Computed values

With DFT-PBE, we obtain for Si3C2Ge [P3m1] a volume of the unit cell of 78.77 Å³ and a number of atoms in the cell of 6.
Calculations on Ti4Sc3Ge2N10 [R-3m] with DFT-r2SCAN yield a volume of the unit cell (hexagonal axes, Z = 3) of 611.6 Å³.
With DFT-r2SCAN, we obtain for PbAgO2 [R-3m] a volume of the unit cell (hexagonal axes) of 177.2 Å³, a number of atoms in the cell of 12 and a volume per atom of 14.77 Å³.
With PET-MAD-S 1.6 (machine-learned potential), we obtain for Cr2CaSrO8 [I-4m2] a volume of the unit cell of 348.8 Å³ and a number of formula units Z of 2.
With r²SCAN+D3(BJ), we obtain for AgK2SbO4 [I-4] a volume of the unit cell (Z = 2) of 284.8 Å³.
Calculations on V2Se5 [I4/mmm] with DFT-PBEsol yield a volume of the unit cell of 466.1 Å³ and a number of formula units Z of 2.
With B1WC, we obtain for lithium tetraselenophosphate [P-43m] a volume of the unit cell of 245.9 Å³ and a number of atoms in the cell of 8.
With PET-OMat-S (machine-learned potential), we obtain for Al6Ru4YEu [P6/mmm] a volume of the unit cell (12 atoms) of 211.3 Å³ and a volume per atom of 17.61 Å³.
With DFT-r2SCAN, we obtain for W3Nb2Ta4 [P-3m1] a volume of the unit cell of 154.4 Å³, a number of atoms in the cell of 9 and a volume per atom of 17.16 Å³.
With HISS, we obtain for Au2Pt3 [P-3m1] a volume of the unit cell of 79.76 Å³ and a number of atoms in the cell of 5.
With PET-MAD-S 1.6+D3(BJ) (machine-learned potential), we obtain for AlInSb2 [P-4m2] a volume of the unit cell of 253.0 Å³ and a number of atoms in the cell of 8.
With SevenNet-0 (machine-learned potential), we obtain for lanthanum nitride [P63/mmc] a volume of the unit cell (4 atoms) of 84.25 Å³.